{"compound": "La4SiO8", "space_group": "C2/m, No. 12", "method": "SevenNet-0 (machine-learned potential)", "enthalpy of formation [eV atom⁻¹]": -3.1}
{"compound": "Cr2CdSe4 spinel", "method": "PBE+D3", "remark": "D3 may have made this false", "enthalpy of formation [eV atom⁻¹]": -0.6}
{"compound": "Mo3W2V3", "space_group": "Immm, No. 71", "method": "DFT-r2SCAN", "enthalpy of formation [eV atom⁻¹]": -0.1}
{"compound": "IrTlTe2", "space_group": "P-3m1, No. 164", "method": "DFT-PBEsol", "enthalpy of formation [eV atom⁻¹]": -0.2}